{"formula": "Mg3InGa4", "sg": "Pmma", "xc": "r²SCAN", "ħω_p (intraband, unscreened) [eV]": 7.53, "minimum Drude plasma frequency over polarization directions [eV]": 6.79, "position of the lowest plasmon resonance [eV]": 12.82, "plasmonic figure of merit −ε′/ε″ at 633 nm": 1.6, "percentage of solar radiation absorbed by an opaque slab [%]": 12, "visible light transmission (VLT) through a 10 nm film [%]": 13}
{"formula": "intermetallic CaAg₅In₂", "sg": "No. 71", "xc": "r²SCAN", "ħω_p (intraband, unscreened) [eV]": 5.98, "minimum Drude plasma frequency over polarization directions [eV]": 5.80, "position of the lowest plasmon resonance [eV]": 8.06, "plasmonic figure of merit −ε′/ε″ at 633 nm": 1.8, "percentage of solar radiation absorbed by an opaque slab [%]": 23, "visible light transmission (VLT) through a 10 nm film [%]": 40}